Calculated properties

BiGeRuO7 [C2] / r²SCAN+rVV10 / conventional cell volume: 495.2 Å³ / number of formula units Z: 4
Cu3SbS4 [P-43m] / HISS / conventional cell volume (8 atoms): 155.7 Å³
ordered In0.5Ga0.5S [Cm] / r²SCAN+D3(BJ) (remark: doubtful: it relaxed to a cell whose proportions differ from the given one's by over 8%) / conventional cell volume: 178.1 Å³ / number of atoms in the cell: 8 / volume per atom: 22.26 Å³
Y2Sb [I4/mmm] / r²SCAN+rVV10 / conventional cell volume (Z = 4): 334.4 Å³
NbW4 [I4/mmm] / PBEsol / conventional cell volume: 160.3 Å³ / number of formula units Z: 2
Cu3AsTe4 [I-42m] / PET-OMat-S (machine-learned potential) / conventional cell volume: 434.8 Å³ / number of atoms in the cell: 16
Ta2NbC3 [C2/m] / PBEsol / conventional cell volume (24 atoms): 263.6 Å³ / volume per atom: 10.98 Å³
WRu2Ni3Al4 [P4mm] / r²SCAN / conventional cell volume: 127.0 Å³ / number of formula units Z: 1
Zr3IrZnNiAl3 [P-6] / r²SCAN / conventional cell volume (Z = 1): 151.6 Å³ / volume per atom: 16.84 Å³
Ag2PdO2 [Immm] / PBE / conventional cell volume (10 atoms): 142.6 Å³
rhombohedral germanium monotelluride / r²SCAN0 / conventional cell volume (hexagonal axes): 168.5 Å³ / number of atoms in the cell: 6
BaAg2Al2 [I4/mmm] / r²SCAN / conventional cell volume: 239.4 Å³ / number of formula units Z: 2 / volume per atom: 23.94 Å³